DFT results

Al6As5Sb (space group P-4m2) was studied in GFN1-xTB (tight binding), where its lowest q = 0 optical phonon frequency ν_opt (minus sign if imaginary) equals -36.62 cm^-1.
Within MACE-MPA-0+D3(BJ) (machine-learned potential), monoclinic ZnCaSrTeO6 (space group #8) is found to have a lowest q = 0 optical phonon frequency ν_opt (minus sign if imaginary) of 41.21 cm^-1.
rhombohedral LiYTe2 (lithium yttrium telluride) (space group #166) was studied in PBEsol, where its lowest q = 0 optical phonon frequency ν_opt (minus sign if imaginary) equals 93.92 cm^-1, its orientationally averaged electronic relative permittivity ε_r,∞ equals 9.145 and its orientationally averaged refractive index in the long-wavelength limit equals 3.024.
tetragonal Ca-La-Ga compound CaLa2Ga3 (space group #123) (+1.2% uniaxial strain along [001]) was studied in HSE06, where its lowest q = 0 optical phonon frequency ν_opt (minus sign if imaginary) equals 59.54 cm^-1.
tetragonal HfNbCu2Si4 (hafnium niobium copper silicide) (space group #99) was studied in PBEsol, where its lowest q = 0 optical phonon frequency ν_opt (minus sign if imaginary) equals 125.9 cm^-1, its phonon-limited in-plane resistivity ρ_ab at 300 K equals 15.12 uOhm cm, its ρ_ph(300 K) along c equals 62.98 uOhm cm, its electron-phonon coupling constant λ equals 0.180 and its electron MFP at 300 K equals 16.76 nm.
Within r2SCAN, LuWO4 (space group P2/c) (+0.8% biaxial strain in the (010) plane) is found to have a lowest q = 0 optical phonon frequency ν_opt (minus sign if imaginary) of 83.12 cm^-1.
Within rVV10, Sn2SiS2Se4 (space group P3m1) (at 3 GPa) is found to have a lowest q = 0 optical phonon frequency ν_opt (minus sign if imaginary) of 28.01 cm^-1.
Within HSE06, tetragonal Ir-Ni-Sn compound IrNiSn4 (space group #123) is found to have a lowest q = 0 optical phonon frequency ν_opt (minus sign if imaginary) of 82.08 cm^-1.